Compound, Space group, Functional, Result
ScSbS3, Pnma, r2SCAN+rVV10, cell volume V 438.8 Å³; number of formula units Z 4
Hf5O2N5, C2/m, DFT-LDA, cell volume V (24 atoms) 268.3 Å³
Mg2CrWO6, P1, r2SCAN+U, cell volume V 103.5 Å³; number of atoms in the cell 10
ZrSn2Se3Te3, Cm, r2SCAN+D3(BJ), cell volume V 516.9 Å³; number of formula units Z 2
TiMo5, Cmmm, r2SCAN meta-GGA, cell volume V (12 atoms) 187.2 Å³
GeSi5C6, P31m, PET-OMat-S (machine-learned potential), cell volume V 129.2 Å³; number of formula units Z 1; volume per atom 10.77 Å³
LiNi2B2, I41/amd, r2SCAN meta-GGA, cell volume V 187.6 Å³; number of formula units Z 4
Rh6NiPt, Cmmm, DFT (PBEsol), cell volume V 214.0 Å³; number of atoms in the cell 16
Hf2TaNbC4, Imma, r2SCAN meta-GGA, cell volume V 376.6 Å³; number of formula units Z 4
Ti3C2N, Immm, r2SCAN meta-GGA, cell volume V (Z = 2) 118.8 Å³
PbSi3C2Ge2, P3m1, GFN1-xTB (tight binding), cell volume V 138.4 Å³; number of atoms in the cell 8
Pd3V2S8, P-3m1, r2SCAN+D3(BJ), cell volume V (13 atoms) 287.5 Å³